crystal  symmetry  case  theory  coefficient of the T-linear term in the electronic heat capacity [mJ/(mol K²)]
Cu2PdZr2  I4/mmm  -  PBEsol+DMFT  9.590
Hf2AlB6  -  (10-10) film, about 9 Å thick ({11-20} on the underlying hexagonal axes), with Nb for the outermost Hf  PBEsol+DMFT  7.299
Zr3Ti3Si2P  P-62m  -  PBEsol+DMFT  8.073
CoGa5Pd4  P4/mmm  -  PBEsol+DMFT  16.31